| Compound | Space group | Theory | Result |
|---|---|---|---|
| tetragonal Cu2SrSnSe4 | I-42m | hybrid DFT (HSE06) | cell volume (16 atoms) 407.6 Å³ |
| orthorhombic ZrTa3Si2 | Fmm2 | DFT (r2SCAN) | unit-cell volume 401.7 Å³; number of atoms in the cell 24 |